- orthorhombic DyNiGa2 in Cmcm, #63: DFT (r2SCAN) elastic constant C11 188 GPa, elastic constant C12 79.1 GPa, elastic constant C13 104 GPa, elastic constant C22 142 GPa, elastic constant C23 45.9 GPa, elastic constant C33 172 GPa
- monoclinic BaCu2(TeO3)2Cl2 in P2_1, #4: r2SCAN and HSE06 elastic constant C44 41.1 GPa, elastic constant C55 16.9 GPa, elastic constant C66 17.0 GPa, elastic constant C15 1.8 GPa, elastic constant C25 0.0 GPa, elastic constant C35 -1.1 GPa
- rhombohedral K2Pd(OH)6 in R-3, #148: DFT (r2SCAN) elastic constant C11 58.3 GPa, elastic constant C12 22.5 GPa, elastic constant C13 32.6 GPa, elastic constant C33 56.3 GPa, elastic constant C44 27.4 GPa, elastic constant C14 8.2 GPa
- monoclinic Ca3Cu4Si2 in C2/m, #12: DFT (r2SCAN) elastic constant C44 43.9 GPa, elastic constant C55 25.6 GPa, elastic constant C66 16.4 GPa, elastic constant C15 -10.3 GPa, elastic constant C25 -5.7 GPa, elastic constant C35 2.5 GPa
- monoclinic Pt2Ag5 in C2/m, #12: DFT (r2SCAN) elastic constant C11 195 GPa, elastic constant C12 114 GPa, elastic constant C13 99.9 GPa, elastic constant C22 173 GPa, elastic constant C23 129 GPa, elastic constant C33 193 GPa
- CuMoO4-III in P-1: DFT (r2SCAN) elastic constant C11 178 GPa, elastic constant C12 99.6 GPa, elastic constant C13 100 GPa, elastic constant C22 250 GPa, elastic constant C23 102 GPa, elastic constant C33 189 GPa
- orthorhombic La3ScSb2 in Immm, #71: r2SCAN+rVV10 elastic constant C44 28.7 GPa, elastic constant C55 23.1 GPa, elastic constant C66 47.9 GPa
- orthorhombic Ni3V2S8 in Pbam, #55: DFT (r2SCAN) elastic constant C11 52.5 GPa, elastic constant C12 17.6 GPa, elastic constant C13 14.6 GPa, elastic constant C22 76.2 GPa, elastic constant C23 17.3 GPa, elastic constant C33 179 GPa
- cubic V6PdAs in Pm-3, #200: DFT (r2SCAN) elastic constant C11 357 GPa, elastic constant C12 126 GPa, elastic constant C44 83.4 GPa
- La2Co2Rh3B4 in Fmmm: DFT (r2SCAN) elastic constant C44 85.6 GPa, elastic constant C55 103 GPa, elastic constant C66 95.2 GPa
- triclinic Fe15O16 in P1, #1: r2SCAN+U elastic constant C24 -4.5 GPa, elastic constant C25 4.2 GPa, elastic constant C26 -7.4 GPa, elastic constant C34 -6.7 GPa, elastic constant C35 -3.7 GPa, elastic constant C36 4.6 GPa
- hexagonal NaSm3GeS7 in P6_3, #173: DFT (r2SCAN) elastic constant C11 117 GPa, elastic constant C12 38.1 GPa, elastic constant C13 54.4 GPa, elastic constant C33 86.9 GPa, elastic constant C44 44.4 GPa
- orthorhombic RhSbTe in Pca2_1, #29: DFT (r2SCAN) elastic constant C44 60.9 GPa, elastic constant C55 61.8 GPa, elastic constant C66 60.9 GPa
- orthorhombic ordered TiGa0.75Al0.25 in Pmmm, #47: DFT (r2SCAN) elastic constant C11 201 GPa, elastic constant C12 89.4 GPa, elastic constant C13 88.1 GPa, elastic constant C22 202 GPa, elastic constant C23 89.5 GPa, elastic constant C33 202 GPa
- orthorhombic Ba3Sr2Mg3 in Immm, #71: DFT (r2SCAN) elastic constant C11 24.2 GPa, elastic constant C12 9.1 GPa, elastic constant C13 11.9 GPa, elastic constant C22 29.1 GPa, elastic constant C23 3.8 GPa, elastic constant C33 28.6 GPa
- Sr4MnAs4 in P42/nmc: r2SCAN+rVV10 elastic constant C11 74.0 GPa, elastic constant C12 39.5 GPa, elastic constant C13 26.3 GPa, elastic constant C33 84.6 GPa, elastic constant C44 21.6 GPa, elastic constant C66 36.7 GPa
- monoclinic ordered Mg0.5Zn0.5S in Cm, #8: DFT (r2SCAN) elastic constant C44 23.7 GPa, elastic constant C55 28.3 GPa, elastic constant C66 23.4 GPa, elastic constant C15 6.3 GPa, elastic constant C25 -3.5 GPa, elastic constant C35 -2.1 GPa
- monoclinic Sc4CoAu in C2/c, #15: DFT (r2SCAN) elastic constant C46 -2.0 GPa
- tetragonal SrAu4Al4 in I4/m, #87: DFT (r2SCAN) elastic constant C11 129 GPa, elastic constant C12 96.8 GPa, elastic constant C13 43.1 GPa, elastic constant C33 206 GPa, elastic constant C44 32.9 GPa, elastic constant C66 62.2 GPa
- triclinic C6H16Cl6N4O4Re in P-1, #2: r2SCAN+rVV10 elastic constant C45 3.4 GPa, elastic constant C46 1.5 GPa, elastic constant C56 -0.3 GPa
- tetragonal PdZnIn4 in P4/mmm, #123: DFT (r2SCAN) elastic constant C11 105 GPa, elastic constant C12 48.9 GPa, elastic constant C13 48.9 GPa, elastic constant C33 92.6 GPa, elastic constant C44 30.8 GPa, elastic constant C66 22.8 GPa
- orthorhombic YScGa4 in Immm, #71: DFT (r2SCAN) elastic constant C44 54.0 GPa, elastic constant C55 65.7 GPa, elastic constant C66 53.4 GPa
- monoclinic Sc6SbAs3S2 in C2/m, #12: DFT (r2SCAN) elastic constant C46 -6.6 GPa
- Cs2Li3I5 in C2/m: r2SCAN+rVV10 elastic constant C46 0.3 GPa
- monoclinic C2H3F2NO in P2_1/c, #14: r2SCAN+rVV10 elastic constant C44 16.7 GPa, elastic constant C55 8.5 GPa, elastic constant C66 9.4 GPa, elastic constant C15 -2.9 GPa, elastic constant C25 -2.2 GPa, elastic constant C35 -0.1 GPa
- BiIn3Te6 in P21/m: r2SCAN+rVV10 elastic constant C44 17.2 GPa, elastic constant C55 7.1 GPa, elastic constant C66 5.7 GPa, elastic constant C15 -4.7 GPa, elastic constant C25 -0.5 GPa, elastic constant C35 -0.7 GPa
- tetragonal PbTeO3 in P4_1, #76: DFT (r2SCAN) elastic constant C11 53.5 GPa, elastic constant C12 34.6 GPa, elastic constant C13 19.6 GPa, elastic constant C33 67.4 GPa, elastic constant C44 25.7 GPa, elastic constant C66 34.8 GPa
- tetragonal Ti3Ni2Pd in P4/mmm, #123: DFT (r2SCAN) elastic constant C11 213 GPa, elastic constant C12 118 GPa, elastic constant C13 129 GPa, elastic constant C33 243 GPa, elastic constant C44 63.6 GPa, elastic constant C66 54.8 GPa
- monoclinic MnP2O6 in C2/c, #15: r2SCAN+U elastic constant C11 125 GPa, elastic constant C12 60.1 GPa, elastic constant C13 40.8 GPa, elastic constant C22 104 GPa, elastic constant C23 43.2 GPa, elastic constant C33 195 GPa
- rock-salt CsCl in Fm-3m: r2SCAN+rVV10 elastic constant C11 40.1 GPa, elastic constant C12 4.3 GPa, elastic constant C44 2.6 GPa
- monoclinic LaV3O9 in P2_1/m, #11: DFT (r2SCAN) elastic constant C11 90.3 GPa, elastic constant C12 53.3 GPa, elastic constant C13 55.1 GPa, elastic constant C22 173 GPa, elastic constant C23 82.9 GPa, elastic constant C33 142 GPa
- monoclinic La6As3TeSe2 in C2/m, #12: r2SCAN+rVV10 elastic constant C44 73.1 GPa, elastic constant C55 32.6 GPa, elastic constant C66 27.6 GPa, elastic constant C15 21.8 GPa, elastic constant C25 -11.2 GPa, elastic constant C35 -8.7 GPa